First-principles data

cubic Ba₂YPaO₆ [No. 225] was studied in DFT (r2SCAN), where its unit cell volume (40 atoms) equals 681.1 Å³.